Crystal	Space group	Theory	Wavenumber of the highest-lying longitudinal polar phonon [cm^-1]
RbOH·H2O	Cmc21	DFT (r2SCAN)	3705